Calculated properties

- Br2 Cl6 Cr1 Sn3 (space group C2/m, #12): r²SCAN+U+rVV10 shifted to the HSE06 gap computed absorption edge offset above E_g 0.14 eV, direct absorption onset at α = 10 μm⁻¹ 3.91 eV, linear absorption coefficient (direct transitions, 589 nm) 0.00 per μm, ideal solar conversion efficiency of a 0.5 micron thick PV cell without phonon-assisted absorption 9.2 %
- amorphous B₀.₆Si₀.₂₁Na₀.₁₉O₁.₄₁: r²SCAN with HSE06's shift (remark: a learned potential made the glass) computed Tauc gap energy E_T 7.031 eV, refractive index at 633 nm 1.471
- Al1 As3 In5 Sb3 (space group Pm, #6), neutral vacancy on the indium sublattice (V(In)) (site 2 of 5), 24-atom cell, from the pure elements: GGA-PBEsol (remark: doubtful) formation enthalpy 2.4 eV
- Mo1 O6 Ta1 V2 (space group R3, #146): r²SCAN+U largest local spin moment inside an integration sphere 2.11 Bohr magnetons
- stannite Cu₂HgSiTe₄ (space group I4̄2m, #121), phosphorus substitutional on silicon (P(Si)): r²SCAN+rVV10 with HSE06 band edges charge-state transition level (1+/0) referenced to the VBM 0.58 eV, charge-state transition level (1+/0) under the CBM 0.26 eV
- Ag2 Cu3 O6 (space group P1̄, #2): r²SCAN average volume per atom 12 Å^3/atom
- CaPd3P2 (space group C2/m): r²SCAN ⟨V_Bader⟩(Ca) 12.9 Å^3, ⟨V_Bader⟩(Pd) 17.3 Å^3, ⟨V_Bader⟩(P) 17.3 Å^3
- Bi7 Rh12 Sr2 (space group P6̄, #174): r²SCAN density ρ 11.41 g cm⁻³, energy above the convex hull of competing phases 86 meV/atom, cohesive energy of the solid 4.24 eV per atom, electronic DOS g(E_F) 0.70 per eV per atom
- Fe1 Sn3 Sr1 (space group I4mm, #107): r²SCAN plasma frequency 3.79 eV, root mean square (RMS) electron velocity on the Fermi surface 4.94 ×10⁵ m/s, ρ_0 × λ 19.6 ×10⁻¹⁶ Ω m², ω_p,min 3.29 eV, ω_p,max 4.02 eV, product of resistivity and electron mean free path along the most favourable axis 17.7 ×10⁻¹⁶ Ω m²
- NaTcRhP2 (space group I-4m2): r²SCAN unscreened intraband plasma energy 3.46 eV, lowest-energy plasmon 20.79 eV, opaque-surface solar absorptance α_sol 53 %, daylight transmission at 10 nm thickness 25 %, spectral width of the indefinite-permittivity range 0.00 eV, mean ε2 over 800–2500 nm (interband only, no Drude term) 17
- Fe₃O₄ (iron(II,III) oxide) (space group Imma, #74), (011)-oriented surface, top layer a half-occupied layer of Fe, then Fe and 4 O: r²SCAN WF 4.2 eV; vs experiment: Fe3O4 (magnetite): work function 4.05 eV (single crystal, 4.2 K, photothreshold, cleaved natural crystal, below Verwey transition, photoemission threshold)
- Hf1 S8 V2 W1 (space group Pmm2, #25), on the lattice of V2TiWS8: r²SCAN+D3(BJ) (remark: without LO-TO splitting) ω_max(Γ) 422 1/cm
- ε-tricopper antimonide: r²SCAN vib. free energy (50 K) 21 meV/atom, vib. free energy (100 K) 15 meV/atom, vib. free energy (200 K) -10 meV/atom, vib. free energy (298 K) -48 meV/atom, vib. free energy (600 K) -207 meV/atom, vib. free energy (1000 K) -477 meV/atom
- Ba2 P4 Pd5 (space group Fmmm, #69): r²SCAN resistivity–mean free path product along the worst axis 24.4 ×10⁻¹⁶ Ω m²
- La1 O12 W4 (space group Im3̄m, #229): r²SCAN+U Fermi-level DOS projected onto La 5d orbitals (per eV per La atom) 0.035, Fermi-level DOS projected onto La 4f orbitals (per eV per La atom) 0.056, Fermi-level DOS projected onto W 5d orbitals (per eV per W atom) 0.67, Fermi-level DOS projected onto O 2p orbitals (per eV per O atom) 0.055
- I1 In3 O4 (space group P4/mmm, #123): OFR2 average volume per atom 17 Å^3/atom